Calculated properties

Calculations on monoclinic O1 P4 Pd2 S11 [P2, monoclinic] with HSE06 yield a conventional cell volume of 400.4 Å³ and a number of atoms in the cell of 18.
Calculations on hexagonal Ni3 Zn1 [P6<sub>3</sub>/mmc, hexagonal] with r²SCAN yield a conventional cell volume of 88.32 Å³ and a number of formula units Z of 2.